Computed values

Ti2Ru3As2 in R3m, S on As's site, site 3a at 0 0 0.74, in the growth that favours it most | r2SCAN with HSE06 band edges | defect formation energy ΔH_D,q (q = +1, E_F = E_V): 1.68 eV | defect formation energy ΔH_D,q (q = -1, E_F = E_V): 3.04 eV
Au5Ba8F in I-4 | DFT-r2SCAN | density of states at the Fermi energy: 0.67 per eV per atom
strontium feldspar (SrAl2Si2O8) | DFT-r2SCAN | single-axis rms displacement u_rms (Sr, 0 K): 0.046 Å | single-axis rms displacement u_rms (Al, 0 K): 0.044 Å | single-axis rms displacement u_rms (Si, 0 K): 0.043 Å | single-axis rms displacement u_rms (O, 0 K): 0.061 Å
CuAg3Na3Cl8 in C2/m | DFT-r2SCAN | separation of the two highest valence bands in the VBM spin channel: 0.00 eV
CoFeAlSe4 in P4122 | DFT-r2SCAN | conduction-band effective mass parallel to the ab plane: 1.8 m₀ | effective electron mass in the c direction: 5.2 m₀
SnSc4C2Sb in P-6m2 | DFT-r2SCAN | N(E_F) with SOC: 0.40 per eV per atom
SnCo4Si7 in P-43m | GFN1-xTB (tight binding) | Debye temperature Θ_D from the average sound velocity: 410.2 K
cerussite (PbCO3) in Pnma, Li on Pb's site, in the growth that favours it most | r2SCAN with HSE06 band edges (remark: further charges may be stable) | defect formation energy at mid-gap: 0.42 eV
tetragonal BTO in P4mm, Si substituting for O (Si_O), Wyckoff position 1b at (0.5, 0.5, 0.04) | r2SCAN with HSE06 band edges (remark: further charges may be stable; By its imaginary polar vibration the perfect crystal would distort at 0 K, and these numbers are for the undistorted form) | relaxation energy for hole capture in charge state +3: 1.33 eV | average phonon energy for hole capture in charge state +3: 49 meV | luminescence band width at 300 K for capture of a hole by the defect with charge +3: 0.70 eV
C18H10F4 in P-1 | r2SCAN+rVV10 | shortest C–H distance: 1.08 Å | shortest C–F distance: 1.35 Å | first-neighbor distance r(C–C): 1.38 Å
SnIn2Mg5 in I4/mmm | DFT-r2SCAN | free-carrier plasma energy without interband screening: 7.29 eV | lowest of the three principal unscreened plasma energies: 6.66 eV | ħω of the lowest plasmon: 11.90 eV | −Re(ε)/Im(ε) at a wavelength of 633 nm: 0.96 | absorptance averaged over the solar spectrum in the opaque limit: 20 % | light transmittance τ_v of a 10 nm layer: 14 %
Ag2GeTe2S in Cmc21, antisite Te on the S sublattice (Te_S), optimal growth conditions for forming the defect | r2SCAN+rVV10 with HSE06 band edges (remark: Its formation energy is below zero at every Fermi level, so either the crystal takes up this defect in bulk, or a competing phase that would limit it isn't listed) | defect formation energy ΔH_D,q (q = 0, E_F = E_V): -0.11 eV | defect formation energy ΔH_D,q (q = -1, E_F = E_V): 0.53 eV | defect formation energy ΔH_D,q (q = -2, E_F = E_V): 1.67 eV
Pd2KO3 in R-3m, absolute temperature 300 K | DFT-r2SCAN | median mean free path (MFP) of heat-conducting phonons: 32 nm | median velocity of the phonons responsible for heat conduction: 2.8 km s⁻¹ | κ-weighted median phonon relaxation time: 11 ps
Sr3BN3 in P4/mmm, C substituting for N (C_N), Wyckoff position 2g (0, 0, 0.34), chemical potential limit giving the lowest defect formation energy | r2SCAN with HSE06 band edges | defect formation energy ΔH_D,q (q = 0, E_F = E_V): 2.03 eV | defect formation energy ΔH_D,q (q = -1, E_F = E_V): 2.06 eV
La3PdSi3 in Imm2 | DFT-r2SCAN | shortest Pd–Si distance: 2.39 Å | first-neighbor distance r(Si–Si): 2.50 Å | shortest La–Si distance: 3.15 Å
Mg2SrBaGe2 in P4mm | DFT-r2SCAN | average net Bader charge per Ba atom: 1.13 e | average net Bader charge per Sr atom: 1.33 e | average net Bader charge per Mg atom: 1.47 e | average net Bader charge per Ge atom: -2.70 e
AgPd2Y4 in R-3m, (10-11) surface plane, 8.4-Å-thick slab | DFT-PBEsol | E_vac − E_F: 2.9 eV
C32H26Mn2N4O10 in P-1 | r2SCAN+rVV10 | Pugh's ratio B/G: 3.50 | longitudinal elastic wave velocity (v_l): 3.97 km s⁻¹ | shear sound velocity: 1.81 km s⁻¹ | average speed of sound: 2.04 km s⁻¹ | Debye temperature θ_D: 288 K | minimum phonon thermal conductivity: 0.95 W m⁻¹ K⁻¹
Cr4BiRbO14 in P21/c, Bi self-interstitial (Bi_i) | r2SCAN with HSE06 band edges (remark: further charges may be stable) | charge-state transition level (+/0) referenced to the VBM: 2.67 eV | charge-state transition level (+/0) under the CBM: 0.76 eV
C16H38Cl2CuN6O8 in P-1 | DFT-HSE06 | largest unsigned sphere-projected magnetic moment among copper sites: 0.66 μB
Y2Mo3O12 in P-421m, interstitial Y, in the growth that favours it most | r2SCAN with HSE06 band edges | defect formation energy ΔH_D,q (q = +3, E_F = E_V): -7.31 eV | defect formation energy ΔH_D,q (q = +2, E_F = E_V): -3.75 eV | defect formation energy ΔH_D,q (q = +1, E_F = E_V): 0.54 eV | defect formation energy ΔH_D,q (q = 0, E_F = E_V): 4.88 eV
cesium tetrafluoroaluminate in P4/mbm, lattice fixed to that of RbAlF4 | PET-OMat-S+D3(BJ) (machine-learned potential) | highest Γ-point phonon frequency of the simulation cell: 694.5 1/cm
6H SiC(0001)B on P-3m1 CaMg2N2(0001) | r2SCAN+rVV10 with HSE06 band edges | E_v(SiC) - E_v(CaMg2N2): -0.72 eV | E_c(SiC) - E_c(CaMg2N2): -1.11 eV
PuNaRb2Br5 in Cmc21 | r2SCAN+U | volume per atom: 36 Å^3/atom
Zn9Ga2Al in P4/mmm | DFT-r2SCAN | shortest Zn–Al distance: 2.75 Å | first-neighbor distance r(Zn–Zn): 2.75 Å | shortest Zn–Ga distance: 2.77 Å
hexagonal YB2(11-20) on a monoclinic Al2O3(100) substrate | r2SCAN+rVV10 | minimum interfacial distance: 2.27 Å | dipole potential step across the interface: -0.194 eV
Sr3Cu2Fe2O5Se2 in I4/mmm | DFT-HSE06 | calculated min. direct gap: 1.98 eV
Ga2FeTa3Hf3 in P-62m | DFT-r2SCAN | N(E_F) with SOC: 0.65 per eV per atom
TiSc2MnO6 in P21/c | r2SCAN+U | elastic constant C44: 83.4 GPa | elastic constant C55: 84.7 GPa | elastic constant C66: 66.3 GPa | elastic constant C15: -20.7 GPa | elastic constant C25: -12.9 GPa | elastic constant C35: -4.3 GPa
RhCsP2S7 in C2 | r2SCAN+rVV10 | hull distance: 7 meV per atom | cohesive energy: 3.83 eV atom⁻¹ | ρ: 3.17 g/cm^3
PuInCl5 in C2/c | r2SCAN+rVV10 | average electron effective mass: 12.00 m₀
Mo2Mg4O9 in C2/c | DFT-r2SCAN | enthalpy of formation: -2.5 eV atom⁻¹